AuSbO4 (C2/c) by r²SCAN => field gradient Vzz (Sb) -27.1 ×10²¹ V/m², field gradient's asymmetry (Sb) 0.26, quadrupole coupling size (Sb) 356 MHz, highest NQR line (Sb) 106 MHz
NaInZrBr6 (P-31c, #163) by r2SCAN+rVV10 => field gradient Vzz (Na) 0.133 ×10²¹ V/m², field gradient's asymmetry (Na) 0.00, quadrupole coupling size (Na) 0.333 MHz, highest NQR line (Na) 0.167 MHz, field gradient Vzz (In) 0.41 ×10²¹ V/m², field gradient's asymmetry (In) 0.00
TiPt2Au (Pmmn, #59) by r²SCAN => field gradient Vzz (Ti) 1.87 ×10²¹ V/m², field gradient's asymmetry (Ti) 0.50, quadrupole coupling size (Ti) 11.2 MHz, highest NQR line (Ti) 2.33 MHz
SnVBr4 (P2/m) by r2SCAN+U+rVV10 => field gradient Vzz (Sn) -3.42 ×10²¹ V/m², field gradient's asymmetry (Sn) 0.74, field gradient Vzz (V) 0.43 ×10²¹ V/m², field gradient's asymmetry (V) 0.23, quadrupole coupling size (V) 0.537 MHz, highest NQR line (V) 0.114 MHz
YAgTeS (P21) by r2SCAN+rVV10 => field gradient Vzz (Ag) 5.46 ×10²¹ V/m², field gradient's asymmetry (Ag) 0.40, field gradient Vzz (Y) 2.20 ×10²¹ V/m², field gradient's asymmetry (Y) 0.62, field gradient Vzz (Te) 12.2 ×10²¹ V/m², field gradient's asymmetry (Te) 0.66
BaAgO2 (P4/mmm, #123) by r²SCAN => field gradient Vzz (O) 16.7 ×10²¹ V/m², field gradient's asymmetry (O) 0.19, quadrupole coupling size (O) 10.3 MHz, highest NQR line (O) 3.08 MHz
Ca3Sn (P63/m, #176) by r²SCAN => field gradient Vzz (Ca) -0.84 ×10²¹ V/m², field gradient's asymmetry (Ca) 0.01, quadrupole coupling size (Ca) 0.827 MHz, highest NQR line (Ca) 0.177 MHz, field gradient Vzz (Sn) -1.95 ×10²¹ V/m², field gradient's asymmetry (Sn) 0.00
Cs2LiScBi2 (Ibam, #72) by r2SCAN+rVV10 => field gradient Vzz (Bi) 22.6 ×10²¹ V/m², field gradient's asymmetry (Bi) 0.23, quadrupole coupling size (Bi) 231 MHz, highest NQR line (Bi) 38.3 MHz